First-principles data

Compound & Space group & Case & Functional & Result \\
\hline
rhombohedral Ca3 Ge1 N3 & No. 148 & at 600 K & r²SCAN & third-order anharmonic force in classically sampled thermal configurations as a percent of the harmonic force 23; 4ph percentage of the scattering rate of heat-carrying modes 8; percentage of lattice thermal conductivity from wave-like tunnelling 15 \\
Ca2MnTa2O8 & C2/c & - & r2SCAN+U & distance to the convex hull 78 meV atom⁻¹; mass density 6.33 g/cm^3; ΔE$_{f}$ with SOC -3.117 eV per atom \\
trigonal C2 Hf2 Ti1 W3 & No. 156 & - & HSE06 & DOS within ~0.2 eV of E$_{F}$ 0.522 states/eV per atom \\
YZnGa3 & C2 & - & r²SCAN & electric field gradient V$_{zz}$ at Y 2.74 ×10²¹ V/m²; η$_{Q}$(Y) 0.20; electric field gradient V$_{zz}$ at Zn -3.39 ×10²¹ V/m²; η$_{Q}$(Zn) 0.43; Zn quadrupolar coupling constant C$_{Q}$ (absolute value) 9.99 MHz; position of the highest-frequency peak in the zinc NQR spectrum 2.90 MHz \\
monoclinic Ag1 Cr1 P2 S6(100) surface & No. 13 & S termination above 2 S, from the bulk band edges & r2SCAN+rVV10 & surface ionisation energy 6.15 eV \\
Y$_{2}$C electride & No. 166 & at 300 K & r2SCAN+rVV10 & median mean free path Λ of thermal energy carriers 58 nm; median velocity of the phonons responsible for heat conduction 3.1 km/s; median lifetime of heat-carrying phonons 19 ps \\
triclinic Ag2 Cd1 Ge1 O4 & No. 2 & - & r²SCAN & mass density 7.23 g/cm^3; energy relative to competing phases 15 meV atom⁻¹; E$_{coh}$ 3.83 eV per atom \\
Na2VOF5 & P1 & - & HSE06 & calculated electronic band gap 4.97 eV \\
monoclinic Cr1 N4 Y2 & No. 11 & hole transport & r2SCAN+SOC & Seebeck coefficient S at T = 900 K and doping concentration 1e+18 cm⁻³ 719 uV/K; Seebeck coefficient S at T = 900 K and doping concentration 1e+19 cm⁻³ 525 uV/K; Seebeck coefficient S at T = 900 K and doping concentration 1e+20 cm⁻³ 326 uV/K; Seebeck coefficient S at T = 900 K and doping concentration 1e+21 cm⁻³ 130 uV/K \\
cubic Ba2 Fe1 O6 Ta1(111) surface & No. 225 & a half-occupied layer of Fe termination above BaO$_{3}$ & r2SCAN+U & filled surface-state position with respect to the VB maximum 0.28 eV; energy separation of unfilled surface states below the conduction-band bottom 0.80 eV; mean in-plane tensile surface stress -1.7 N/m \\
AgAu4Ga2 & C2/m & - & r²SCAN & ratio of absorption cross-section to particle volume for a small sphere suspended in water at wavelengths of 400 to 700 nm 15 μm²/μm³; ratio of absorption cross-section to particle volume for a small sphere suspended in water at wavelengths of 700 to 1350 nm 3.0 μm²/μm³ \\
Cs4GaAlSb4 & Pnma & (110) surface & r²SCAN & specific surface energy 0.25 J/m^2 \\